DFT results

r2SCAN+D4 predicts that TeSe2 (P31, no. 144) has a bulk modulus of 19 GPa. DFT-r2SCAN predicts that ordered ZnGe0.5Si0.5N2 (I-42m, no. 121) has a bulk modulus of 206 GPa. DFT-r2SCAN predicts that Li7Al (P-1, no. 2) has a bulk modulus of 19 GPa. DFT (LDA) gives SnBr2I2 (C2/c, no. 15) a bulk modulus of 10 GPa. MACE-MPA-0 (machine-learned potential) predicts that CoSn (C2/m, no. 12) has a bulk modulus of 133 GPa. DFT-r2SCAN predicts that HoNi4Cd (F-43m) has a bulk modulus of 149 GPa. rev-vdW-DF2 predicts that CsNa2BN2 (I4/mmm, no. 139) has a bulk modulus of 43 GPa. r2SCAN+rVV10 gives NH4HF2 (Pmna, no. 53) a bulk modulus of 29 GPa. DFT-r2SCAN gives Ni2Pd13 (P-1, no. 2) a bulk modulus of 181 GPa. MACE-MPA-0 (machine-learned potential) gives Ba2MgAu (P3m1, no. 156) a bulk modulus of 12 GPa. r2SCAN+U predicts that Mn15O16 (I41/amd) has a bulk modulus of 150 GPa. DFT-r2SCAN predicts that Zr2Re7N14 (Cmcm, no. 63) has a bulk modulus of 233 GPa. r2SCAN+U gives Ag2CoF6 (P21/c) a bulk modulus of 34 GPa. DFT-r2SCAN gives Sr3Al2MoO9 (P-3m1) a bulk modulus of 175 GPa. DFT-PBEsol predicts that Si2SeO3 (C2, no. 5) has a bulk modulus of 28 GPa. DFT-r2SCAN gives Nb6MoFe (I4/mmm, no. 139) a bulk modulus of 185 GPa. DFT-r2SCAN predicts that HfCuAu (P4/mmm, no. 123) has a bulk modulus of 160 GPa. DFT-PBEsol gives Rb2MgZn2Se4 (C2/m, no. 12) a bulk modulus of 30 GPa. r2SCAN+rVV10 predicts that α-strontium cyanamide (Pnma, no. 62) has a bulk modulus of 58 GPa. DFT-r2SCAN gives LaMg2Ag2In2 (R-3m, no. 166) a bulk modulus of 58 GPa. r2SCAN+rVV10 predicts that AgRh2Ir3Sb4Te2Se6 (P-1, no. 2) has a bulk modulus of 122 GPa. DFT-r2SCAN gives BaVO2(PO4) (P21/c) a bulk modulus of 73 GPa. SevenNet-0 (machine-learned potential) gives Mo8Co (I4/mmm, no. 139) a bulk modulus of 248 GPa. DFT-r2SCAN predicts that Ca3RhGa3 (C2/m, no. 12) has a bulk modulus of 51 GPa.